Computed values

compound & symmetry & theory & result \\
\hline
Nb$_6$BiSb & Pm$\bar{3}$ & r²SCAN & G 79.7 GPa; Young's modulus 207 GPa; Poisson's ratio ν 0.30; volumetric mass density 9.81 g/cm³; inverse volume compressibility 174 GPa; universal anisotropy 0.34 \\
Ba8SrB6N12 & Pm-3m & r²SCAN & G 29 GPa; Young's modulus 76 GPa \\
Y$_2$PtZn & P2$_1$/m & r²SCAN & G 23.8 GPa; Young's modulus 65.1 GPa; Poisson's ratio ν 0.37; volumetric mass density 8.04 g/cm³; inverse volume compressibility 80.2 GPa; universal anisotropy 1.2 \\
TiCuGeAs & P4/nmm & r²SCAN & G 70.6 GPa; Young's modulus 178 GPa; Poisson's ratio ν 0.26; volumetric mass density 7.09 g/cm³; inverse volume compressibility 122 GPa; universal anisotropy 0.19 \\